First-principles data

compound  space group  theory  remark  result
triclinic LiTeBr$_{4}$  P-1, no. 2  r2SCAN+rVV10  -  magnetic moment per formula unit 0.00 μB
tetragonal VBAsO  P4/nmm, no. 129  r2SCAN  other calculations of this phase find no net moment  net moment 2.66 μB per formula unit
hexagonal intermetallic ZrMn$_{6}$GaPb$_{5}$  P-6m2, no. 187  LDA  not the ground state  net moment per formula unit 14.18 μB
triclinic Li$_{4}$Mn$_{3}$Fe$_{3}$Sb$_{2}$O$_{16}$  P1, no. 1  r2SCAN+U  -  net moment 3.00 μB/formula unit
triclinic Hg$_{2}$Zn$_{2}$(SO$_{4}$)$_{3}$  P1, no. 1  r2SCAN  -  net magnetic moment 0.00 μB per formula unit
monoclinic intermetallic MnFe$_{2}$Pt$_{8}$  C2/m, no. 12  vdW-DF2  another spin order may be lower  total spin moment per formula unit 11.66 μB
monoclinic barium copper manganese selenide (BaCuMnSe$_{3}$)  P2$_{1}$/m, no. 11  vdW-DF  -  net magnetic moment per formula unit 4.00 μB
cubic BaSrZrNbO$_{6}$  F-43m, no. 216  PBEsol  -  net magnetic moment per formula unit 0.00 μB
monoclinic intermetallic Ta$_{10}$CoIr  C2/m, no. 12  PBEsol  doubtful: it relaxed to a cell whose proportions differ from the given one's by over 8%; another spin order may be lower  magnetic moment per formula unit 0.57 μB
orthorhombic lithium platinum arsenide (Li$_{2}$Pt$_{2}$As)  Immm, no. 71  PBEsol  -  net magnetic moment 0.00 μB/formula unit
huntite-type CeSc$_{3}$(BO$_{3}$)$_{4}$  -  r2SCAN+U  -  net moment 1.0 μB/formula unit
orthorhombic strontium indium nitride (Sr$_{5}$In$_{4}$N$_{2}$)  Immm, no. 71  r2SCAN+rVV10  -  net magnetic moment per formula unit 0.00 μB
orthorhombic CuBSe$_{2}$  C222, no. 21  r2SCAN+rVV10  -  net magnetic moment per formula unit 0.00 μB
trigonal AlGeAsO$_{6}$  P312, no. 149  r2SCAN+rVV10  -  total magnetic moment per formula unit 0.00 μB
SrMnSO6  P312  r2SCAN+U  the magnetic order is undecided  net moment per formula unit 3.00 μB
tetragonal magnesium indium antimonide (MgInSb)  P4/nmm, no. 129  r2SCAN+rVV10  -  net moment per formula unit 0.00 μB
orthorhombic intermetallic Ti$_{8}$CoAl$_{2}$  Immm, no. 71  r2SCAN  -  net moment 0.00 μB/formula unit
Sc4Zr4Pt7Cu  P-43m  r2SCAN  -  net magnetic moment per formula unit 0.00 μB
tetragonal intermetallic Y$_{2}$RuIn  P4/mmm, no. 123  r2SCAN+rVV10  -  net magnetic moment 0.00 μB/formula unit
LaPtAg  Cmcm  PBEsol  -  net moment 0.00 μB per formula unit
orthorhombic manganese palladium oxide (MnPdO$_{3}$)  Fddd, no. 70  r2SCAN+U  -  magnetic moment 0.00 μB per formula unit
monoclinic sodium lithium cerium bromide (NaLiCe$_{2}$Br$_{8}$)  P2/m, no. 10  r2SCAN+U  -  total spin moment 0.00 μB per formula unit
MnNiP2  P-3m1  PBEsol  another spin order may be lower  total spin moment per formula unit 1.61 μB
BiAl3Te6  P-1  r2SCAN+rVV10  -  total spin moment 0.00 μB per formula unit
tetragonal BiMnSbO$_{6}$  P4$_{2}$nm, no. 102  r2SCAN+U  -  net moment 0.00 μB/formula unit
trigonal GeSi  P3$_{1}$12, no. 151  r2SCAN+rVV10  -  net magnetic moment per formula unit 0.00 μB
cubic thorium cobalt boride (Th$_{2}$Co$_{6}$B)  Fm-3m, no. 225  r2SCAN  -  magnetic moment 2.51 μB per formula unit
pyrite-type RuO$_{2}$  -  optB88-vdW  -  total spin moment 0.00 μB/formula unit
hexagonal hafnium manganese germanide (HfMn$_{6}$Ge$_{6}$)  P6/mmm, no. 191  r2SCAN  -  net magnetic moment per formula unit 0.00 μB
cubic intermetallic WPd$_{7}$  Fm-3m, no. 225  r2SCAN  -  magnetic moment 0.00 μB/formula unit
tetragonal thallium iron fluoride (TlFeF$_{4}$)  I4$_{1}$/a, no. 88  PBE  -  magnetic moment 0.00 μB per formula unit
orthorhombic titanium tin oxide (TiSn$_{7}$O$_{16}$)  Immm, no. 71  r2SCAN  -  total spin moment 0.00 μB per formula unit